First-principles data

HfIr (space group P4/mmm)
functional: optB88-vdW
volume of the conventional unit cell (Z = 1): 34.81 Å³

La<sub>4</sub>Y<sub>4</sub>Bi<sub>3</sub>Sb (space group I4mm, no. 107)
functional: DFT-r2SCAN
volume of the conventional unit cell (Z = 2): 778.4 Å³
volume per atom: 32.43 Å³

Ag<sub>6</sub>InSn (space group P4/mmm, no. 123)
functional: BLYP
volume of the unit cell (8 atoms): 168.7 Å³

Nb5Se2 (space group I4/mmm)
functional: rev-vdW-DF2
unit-cell volume (Z = 2): 262.8 Å³

K<sub>2</sub>Si<sub>3</sub>Cl<sub>14</sub> (space group Pm, no. 6)
functional: r2SCAN+rVV10
conventional cell volume (19 atoms): 580.5 Å³

Na<sub>2</sub>CdPb (space group F-43m, no. 216)
functional: DFT (LDA)
unit cell volume: 371.0 Å³
number of formula units Z: 4

zincblende cadmium selenide (space group F-43m, no. 216)
functional: DFT (LDA)
volume of the unit cell: 219.6 Å³
number of atoms in the cell: 8

SnHf5N8 (space group F-43m)
functional: DFT-PBE
cell volume: 748.3 Å³
number of atoms in the cell: 56

ordered Ta<sub>0.5</sub>Nb<sub>0.5</sub>AsP (space group Cm, no. 8)
functional: PET-OMat-S (machine-learned potential)
unit cell volume (24 atoms): 415.9 Å³

LaAuGa (space group I41md)
functional: DFT-r2SCAN
unit cell volume: 295.8 Å³
number of atoms in the cell: 12

PbZrSiO<sub>5</sub> (space group C2/c, no. 15)
functional: DFT-r2SCAN
unit cell volume (32 atoms): 441.0 Å³
volume per atom: 13.78 Å³

Nb3Ni (space group Pm-3n)
functional: DFT-r2SCAN
unit cell volume: 130.3 Å³
number of atoms in the cell: 8